WC on SiGe(110) by r2SCAN with HSE06 band edges (remark: this method failed its lab check) => electron barrier 0.72 eV, hole barrier 0.31 eV
Na4O(CO3) (P1, #1) by r2SCAN => energy above hull 50 meV/atom, cohesive energy 4.24 eV/atom, density 2.20 g/cm³
Ca3Si8P14(0 1 0) (P21/c, #14), terminated by Ca over P, from the bulk band edges by r2SCAN => surface ionization energy 3.98 eV
NdN (Fm-3m), on the r2SCAN structure by HSE06 (remark: 4f levels left out) => calculated band gap 0.52 eV
Hf2S3Te, 2D sheet by r2SCAN+SOC => calculated widest gap near the Fermi level 0.280 eV, calculated gap between filled and empty levels 0.280 eV
zinc aluminate spinel (Fd-3m, #227) by r2SCAN (remark: of the electrons alone, at long wavelengths) => refractive index 1.79 [expt.: refractive index = 1.805 (spinel, at 589 nm)]
melt-quenched amorphous Sn0.45Zn0.34In0.21Ox by r2SCAN (remark: a learned potential made the glass) => static dielectric constant 16.298
La2MgPd2(1 0 0) (P4/mbm, #127), terminated by a half layer of Mg over Pd by r2SCAN => tensile surface stress averaged over directions 0.5 N/m
Zr2PtSi2 (P4/mbm, #127) by PET-OMat-S (machine-learned potential) => lowest optical phonon at the zone centre (negative if imaginary) 72.71 cm⁻¹
lead uranate (Pbcm, #57), Cl replacing O, crystallographic site 8e, x/a = 0.3, y/b = 0.09, z/c = 0.58 by r2SCAN with HSE06 band edges => transition level above valence band (+1/0) 1.69 eV, transition level below conduction band (+1/0) 1.45 eV
CsTlHfF6 (P312, #149) by HSE06 => calculated band gap 6.24 eV
PtSbSe(1 1 0) (P213, #198), terminated by Se over Pt2SbSe by r2SCAN => tensile surface stress averaged over directions 1.0 N/m
CuGaTeSe (Cc, #9) by PBEsol => volume 24.1 Å³ per atom
Hf2MoZn2 (Cmmm, #65) by r2SCAN => colour CIELAB (L*) 71, colour CIELAB (a*) 1, colour CIELAB (b*) -3, colour CIELAB (C*) 3
CaMg2F6 (C2/m, #12) by r2SCAN => electron mass (at 12° from the normal to the bc plane) 0.58 m_e, electron mass (across that direction) 0.61 m_e
TiCo6Al6 (Immm, #71), under biaxial strain of -2% in the (001) plane by PBEsol+DMFT => largest lasting moment of a d shell in the paramagnet 0.398 μB, largest instantaneous moment of a d shell 1.677 μB, mass enhancement of the quasiparticles 1.514
PdPt6Zn5 (Immm, #71) by r2SCAN => volume 14.3 Å³ per atom
film of F-43m gallium phosphide (110) on Pnma neodymium gallate (001), coincidence cell 2 by r2SCAN+rVV10 => work of separation 1.57 J/m², shortest distance across 1.97 Å, interface dipole 1.24 eV
Ba2Cd2Au4ZnHg (C222, #21) by HISS (remark: doubtful) => density of states within about 0.2 eV of the Fermi level 0.427 states/eV per atom
Ba2NbWO6 (Fm-3m, #225) by r2SCAN+U => energy above hull 30 meV/atom, density 7.74 g/cm³
YbYV2O8 (I-4m2, #119) by r2SCAN => field gradient Vzz (Y) 4.88 ×10²¹ V/m², field gradient's asymmetry (Y) 0.01
film of Fm-3m thorium monoselenide (100) on 6H silicon carbide (10-10) by r2SCAN+rVV10 => shortest distance across 2.40 Å, interface dipole -2.50 eV
Ca2Pt7InP3 (I-4m2, #119) by r2SCAN => shear modulus 51.1 GPa, Young's modulus 139 GPa, Poisson ratio 0.36, density 12.3 g/cm³, hydrostatic bulk modulus 163 GPa, universal anisotropy index 0.05
Ba3ThSe5S2 (Imm2, #44) by r2SCAN+rVV10 => electron density of states mass 1.3 m_e, effective density of conduction states at 300 K 3.8e+19 per cm³, distance to the next conduction band 0.11 eV, hole mass 1.2 m_e, hole density of states mass 2.1 m_e, effective density of valence states at 300 K 7.7e+19 per cm³
amorphous Si0.6La0.4O1.8/gallium nitride by r2SCAN with hybrid band edges (remark: a learned potential made the glass) => hole barrier 1.071 eV
AgIn4AlSe8 (P-42m, #111), temp. 300 K by r2SCAN+rVV10 => lattice thermal conductivity within one 100 nm grain (a) 1.5 W/(m K), lattice thermal conductivity within one 100 nm grain (b) 1.5 W/(m K), lattice thermal conductivity within one 100 nm grain (c) 0.46 W/(m K)
Ti5Te8 (C2/m, #12), neutral Te vacancy (site 1 of 3), 26-atom host supercell by PBEsol => density of states within about 0.4 eV of the Fermi level 0.883 states/eV per atom
Ca2IrGe2 (P4/mbm, #127) by r2SCAN => plasma frequency 2.92 eV, rms Fermi velocity 4.58 ×10⁵ m/s, resistivity times mean free path 27.1 ×10⁻¹⁶ Ω m², lowest plasma frequency 2.41 eV, highest plasma frequency 3.14 eV, resistivity times mean free path along best axis 23.9 ×10⁻¹⁶ Ω m²
PdSe2O5 (C2/c, #15), F replacing O, Wyck. 8f, x/a = 0.13, y/b = 0.23, z/c = 0.13 by DD-RSH-CAM => transition level above valence band (+1/0) 2.92 eV, transition level below conduction band (+1/0) 1.86 eV, transition level above valence band (0/-1) 3.62 eV
PdPtCuGa (F-43m, #216) by r2SCAN => absorption of a small sphere in water (400 to 700 nm) 25 μm²/μm³, absorption of a small sphere in water (700 to 1350 nm) 5.7 μm²/μm³
L12 trinickel silicide(2 1 1), treated as non-magnetic by r2SCAN => surface energy 2.45 J/m²
C12H18Cd2Cl4N6Se2 (P-1, #2) by HSE06+D3(BJ) (remark: doubtful) => mean electron mass 2.90 electron masses